Simulation summary

Calculations on hexagonal FeRh₃ (P6₃/mmc) with r2SCAN yield a unit cell volume (Z = 2) of 107.7 Å³.

Calculations on orthorhombic Li₂Ge₂S₅ (Pmm2) with r²SCAN+D4 yield a unit cell volume (Z = 2) of 364.9 Å³.

With PET-OMat-S (machine-learned potential), we obtain for orthorhombic BaY₂MnO₅ (Immm) a unit cell volume (18 atoms) of 264.7 Å³.

Calculations on monoclinic Mg₄AuCu₂Al (C2/m) with HISS yield a unit cell volume (16 atoms) of 273.1 Å³.

With r2SCAN, we obtain for rhombohedral Ga₃Si₅P₂ (R3̄m) a unit cell volume (hexagonal axes, Z = 6) of 1231 Å³ and a volume per atom of 20.52 Å³.

With PBEsol, we obtain for monoclinic SbPO₄ (P2₁/m) a unit cell volume (12 atoms) of 163.0 Å³ and a volume per atom of 13.59 Å³.

Calculations on tetragonal Sr₂HgGe (I4/mmm) with LDA yield a unit cell volume of 219.4 Å³ and a number of formula units Z of 2.

Calculations on tetragonal CdMn₂O₄ (I4₁/a) with SevenNet-0 (machine-learned potential) (remark: not the ground state) yield a unit cell volume (Z = 4) of 349.6 Å³.